Calculations on electrons in WO3 (space group P21/c) with r2SCAN + spin-orbit coupling yield a thermoelectric power at 300 K and a carrier density of 1e+18 cm⁻³ of -570 uV/K, a thermoelectric power at 300 K and a carrier density of 1e+19 cm⁻³ of -373 uV/K, a thermoelectric power at 300 K and a carrier density of 1e+20 cm⁻³ of -186 uV/K and a thermoelectric power at 300 K and a carrier density of 1e+21 cm⁻³ of -39 uV/K.
With HSE06 + spin-orbit coupling, we obtain for p-type transport in tungsten aluminium boride (space group #63) a thermoelectric power at 300 K and a carrier density of 1e+18 cm⁻³ of -16 uV/K, a thermoelectric power at 300 K and a carrier density of 1e+19 cm⁻³ of -16 uV/K, a thermoelectric power at 300 K and a carrier density of 1e+20 cm⁻³ of -15 uV/K and a thermoelectric power at 300 K and a carrier density of 1e+21 cm⁻³ of -9 uV/K.
With HSE06 + spin-orbit coupling, we obtain for conduction electrons in Ta₂Rh₂InSb (tantalum rhodium indium antimonide) (space group #122) a thermoelectric power at 300 K and a carrier density of 1e+18 cm⁻³ of -472 uV/K, a thermoelectric power at 300 K and a carrier density of 1e+19 cm⁻³ of -282 uV/K, a thermoelectric power at 300 K and a carrier density of 1e+20 cm⁻³ of -123 uV/K and a thermoelectric power at 300 K and a carrier density of 1e+21 cm⁻³ of -35 uV/K.
Calculations on p-type transport in Ca₂MgBiN (calcium magnesium bismuth nitride) (space group #123) with r2SCAN + spin-orbit coupling (remark: The undoped crystal's own electrons and holes change the coefficient by 10 μV/K or more up to 10²⁰ per cm³ at 300 K, up to 10²⁰ at 600 K and up to 10²⁰ at 900 K, and the second set's often at heavier doping and lower temperature too. Those values hang on the overlap, and on giving electrons and holes the same relaxation time. r2SCAN can close a real gap. HSE06 gives these bands no gap) yield a thermoelectric power at 300 K and a carrier density of 1e+18 cm⁻³ of 23 uV/K, a thermoelectric power at 300 K and a carrier density of 1e+19 cm⁻³ of 33 uV/K, a thermoelectric power at 300 K and a carrier density of 1e+20 cm⁻³ of 45 uV/K and a thermoelectric power at 300 K and a carrier density of 1e+21 cm⁻³ of 19 uV/K.
Calculations on conduction electrons in Hg₃CdSe₄ (mercury cadmium selenide) (space group #31) with r2SCAN + spin-orbit coupling (remark: The undoped crystal's own electrons and holes change the coefficient by 10 μV/K or more up to 10¹⁸ per cm³ at 300 K, up to 10¹⁸ at 600 K and up to 10¹⁹ at 900 K, and the second set's often at heavier doping and lower temperature too. Those values hang on the gap, and on giving electrons and holes the same relaxation time. r2SCAN can close a real gap. HSE06 gives these bands a gap of 0.21 eV) yield a thermoelectric power at 300 K and a carrier density of 1e+18 cm⁻³ of -84 uV/K and a thermoelectric power at 300 K and a carrier density of 1e+19 cm⁻³ of -45 uV/K.
Calculations on conduction electrons in magnesium diselenite (space group #60) with HSE06 + spin-orbit coupling yield a thermoelectric power at 300 K and a carrier density of 1e+18 cm⁻³ of -525 uV/K, a thermoelectric power at 300 K and a carrier density of 1e+19 cm⁻³ of -329 uV/K and a thermoelectric power at 300 K and a carrier density of 1e+20 cm⁻³ of -147 uV/K.
Calculations on conduction electrons in YIrGe₂ (yttrium iridium germanide) (space group #71) with HSE06 + spin-orbit coupling yield a thermoelectric power at 300 K and a carrier density of 1e+18 cm⁻³ of -6 uV/K, a thermoelectric power at 300 K and a carrier density of 1e+19 cm⁻³ of -6 uV/K, a thermoelectric power at 300 K and a carrier density of 1e+20 cm⁻³ of -6 uV/K and a thermoelectric power at 300 K and a carrier density of 1e+21 cm⁻³ of -4 uV/K.
With HSE06 + spin-orbit coupling, we obtain for conduction electrons in ZnC₈O₄F₄·4H₂O (space group #2) (remark: The electrons are so heavy that they may hop rather than move in bands, which the calculation assumes) a thermoelectric power at 300 K and a carrier density of 1e+18 cm⁻³ of -680 uV/K, a thermoelectric power at 300 K and a carrier density of 1e+19 cm⁻³ of -482 uV/K, a thermoelectric power at 300 K and a carrier density of 1e+20 cm⁻³ of -285 uV/K and a thermoelectric power at 300 K and a carrier density of 1e+21 cm⁻³ of -98 uV/K.
With HSE06 + spin-orbit coupling, we obtain for p-type transport in YSiTe₃ (space group #162) a thermoelectric power at 300 K and a carrier density of 1e+18 cm⁻³ of 495 uV/K, a thermoelectric power at 300 K and a carrier density of 1e+19 cm⁻³ of 300 uV/K, a thermoelectric power at 300 K and a carrier density of 1e+20 cm⁻³ of 129 uV/K and a thermoelectric power at 300 K and a carrier density of 1e+21 cm⁻³ of 47 uV/K.
Calculations on p-type transport in BaLaCuSe₂S (space group #63) with r2SCAN + spin-orbit coupling yield a thermoelectric power at 300 K and a carrier density of 1e+18 cm⁻³ of 537 uV/K, a thermoelectric power at 300 K and a carrier density of 1e+19 cm⁻³ of 344 uV/K, a thermoelectric power at 300 K and a carrier density of 1e+20 cm⁻³ of 178 uV/K and a thermoelectric power at 300 K and a carrier density of 1e+21 cm⁻³ of 76 uV/K.
With r2SCAN + spin-orbit coupling, we obtain for conduction electrons in SiPN₃ (space group #4) a thermoelectric power at 300 K and a carrier density of 1e+18 cm⁻³ of -590 uV/K, a thermoelectric power at 300 K and a carrier density of 1e+19 cm⁻³ of -392 uV/K, a thermoelectric power at 300 K and a carrier density of 1e+20 cm⁻³ of -199 uV/K and a thermoelectric power at 300 K and a carrier density of 1e+21 cm⁻³ of -65 uV/K.
With r2SCAN + spin-orbit coupling, we obtain for p-type transport in uranyl selenite (space group #11) a thermoelectric power at 300 K and a carrier density of 1e+18 cm⁻³ of 648 uV/K, a thermoelectric power at 300 K and a carrier density of 1e+19 cm⁻³ of 450 uV/K, a thermoelectric power at 300 K and a carrier density of 1e+20 cm⁻³ of 258 uV/K and a thermoelectric power at 300 K and a carrier density of 1e+21 cm⁻³ of 98 uV/K.
With HSE06 + spin-orbit coupling, we obtain for p-type transport in ThB₂O₅ (space group #15) a thermoelectric power at 300 K and a carrier density of 1e+18 cm⁻³ of 672 uV/K, a thermoelectric power at 300 K and a carrier density of 1e+19 cm⁻³ of 474 uV/K, a thermoelectric power at 300 K and a carrier density of 1e+20 cm⁻³ of 283 uV/K and a thermoelectric power at 300 K and a carrier density of 1e+21 cm⁻³ of 126 uV/K.
With r2SCAN + spin-orbit coupling, we obtain for p-type transport in BaCuScTe₃ (barium copper scandium telluride) (space group #63) (remark: The undoped crystal's own electrons and holes change the coefficient by 10 μV/K or more up to 10¹⁹ per cm³ at 600 K and up to 10¹⁹ at 900 K, and the second set's often at heavier doping and lower temperature too. Those values hang on the gap, and on giving electrons and holes the same relaxation time. r2SCAN usually makes a gap too narrow. HSE06 gives these bands a gap of 0.60 eV) a thermoelectric power at 300 K and a carrier density of 1e+18 cm⁻³ of 347 uV/K, a thermoelectric power at 300 K and a carrier density of 1e+19 cm⁻³ of 169 uV/K, a thermoelectric power at 300 K and a carrier density of 1e+20 cm⁻³ of 67 uV/K and a thermoelectric power at 300 K and a carrier density of 1e+21 cm⁻³ of 20 uV/K.
Calculations on p-type transport in BaLaCuTeSe₂ (space group #63) with HSE06 + spin-orbit coupling yield a thermoelectric power at 300 K and a carrier density of 1e+18 cm⁻³ of 437 uV/K, a thermoelectric power at 300 K and a carrier density of 1e+19 cm⁻³ of 246 uV/K, a thermoelectric power at 300 K and a carrier density of 1e+20 cm⁻³ of 105 uV/K and a thermoelectric power at 300 K and a carrier density of 1e+21 cm⁻³ of 32 uV/K.
Calculations on holes in KHC3O2 (space group P21/c) with r2SCAN + spin-orbit coupling (remark: The holes are so heavy that they may hop rather than move in bands, which the calculation assumes) yield a thermoelectric power at 300 K and a carrier density of 1e+18 cm⁻³ of 814 uV/K, a thermoelectric power at 300 K and a carrier density of 1e+19 cm⁻³ of 616 uV/K, a thermoelectric power at 300 K and a carrier density of 1e+20 cm⁻³ of 417 uV/K and a thermoelectric power at 300 K and a carrier density of 1e+21 cm⁻³ of 216 uV/K.
Calculations on p-type transport in CsTbS₂ (cesium terbium sulfide) (space group #194) with HSE06 yield a thermoelectric power at 300 K and a carrier density of 1e+18 cm⁻³ of 623 uV/K, a thermoelectric power at 300 K and a carrier density of 1e+19 cm⁻³ of 425 uV/K, a thermoelectric power at 300 K and a carrier density of 1e+20 cm⁻³ of 228 uV/K and a thermoelectric power at 300 K and a carrier density of 1e+21 cm⁻³ of 67 uV/K.
With HSE06 + spin-orbit coupling, we obtain for p-type transport in AgCuZnGeTe₄ (space group #82) a thermoelectric power at 300 K and a carrier density of 1e+18 cm⁻³ of 335 uV/K, a thermoelectric power at 300 K and a carrier density of 1e+19 cm⁻³ of 208 uV/K, a thermoelectric power at 300 K and a carrier density of 1e+20 cm⁻³ of 79 uV/K and a thermoelectric power at 300 K and a carrier density of 1e+21 cm⁻³ of 28 uV/K.
With HSE06 + spin-orbit coupling, we obtain for p-type transport in cubic zinc fluorozirconate a thermoelectric power at 300 K and a carrier density of 1e+18 cm⁻³ of 765 uV/K, a thermoelectric power at 300 K and a carrier density of 1e+19 cm⁻³ of 567 uV/K, a thermoelectric power at 300 K and a carrier density of 1e+20 cm⁻³ of 369 uV/K and a thermoelectric power at 300 K and a carrier density of 1e+21 cm⁻³ of 173 uV/K.
With r2SCAN + spin-orbit coupling, we obtain for conduction electrons in Ge₃As₂Te₆ (space group #160) (remark: The undoped crystal's own electrons and holes change the coefficient by 10 μV/K or more up to 10²⁰ per cm³ at 300 K, up to 10²⁰ at 600 K and up to 10²¹ at 900 K, and the second set's often at heavier doping and lower temperature too. Those values, of which some even have their sign reversed, hang on the overlap, and on giving electrons and holes the same relaxation time. r2SCAN can close a real gap. HSE06 gives these bands no gap) a thermoelectric power at 300 K and a carrier density of 1e+18 cm⁻³ of 48 uV/K, a thermoelectric power at 300 K and a carrier density of 1e+19 cm⁻³ of 48 uV/K and a thermoelectric power at 300 K and a carrier density of 1e+20 cm⁻³ of 19 uV/K.
With HSE06 + spin-orbit coupling, we obtain for conduction electrons in lithium hexafluorophosphate (space group #148) a thermoelectric power at 300 K and a carrier density of 1e+18 cm⁻³ of -456 uV/K, a thermoelectric power at 300 K and a carrier density of 1e+19 cm⁻³ of -262 uV/K, a thermoelectric power at 300 K and a carrier density of 1e+20 cm⁻³ of -97 uV/K and a thermoelectric power at 300 K and a carrier density of 1e+21 cm⁻³ of -23 uV/K.
Calculations on conduction electrons in Rb₂AgTaS₄ (rubidium silver tantalum sulfide) (space group #70) with r2SCAN + spin-orbit coupling yield a thermoelectric power at 300 K and a carrier density of 1e+18 cm⁻³ of -694 uV/K, a thermoelectric power at 300 K and a carrier density of 1e+19 cm⁻³ of -496 uV/K, a thermoelectric power at 300 K and a carrier density of 1e+20 cm⁻³ of -301 uV/K and a thermoelectric power at 300 K and a carrier density of 1e+21 cm⁻³ of -115 uV/K.
Calculations on p-type transport in PtS₄F (space group #2) with HSE06 + spin-orbit coupling yield a thermoelectric power at 300 K and a carrier density of 1e+18 cm⁻³ of 544 uV/K, a thermoelectric power at 300 K and a carrier density of 1e+19 cm⁻³ of 349 uV/K, a thermoelectric power at 300 K and a carrier density of 1e+20 cm⁻³ of 178 uV/K and a thermoelectric power at 300 K and a carrier density of 1e+21 cm⁻³ of 78 uV/K.
Calculations on p-type transport in La₃YO₆ (lanthanum yttrium oxide) (space group #206) with r2SCAN + spin-orbit coupling yield a thermoelectric power at 300 K and a carrier density of 1e+18 cm⁻³ of 553 uV/K, a thermoelectric power at 300 K and a carrier density of 1e+19 cm⁻³ of 357 uV/K, a thermoelectric power at 300 K and a carrier density of 1e+20 cm⁻³ of 177 uV/K and a thermoelectric power at 300 K and a carrier density of 1e+21 cm⁻³ of 56 uV/K.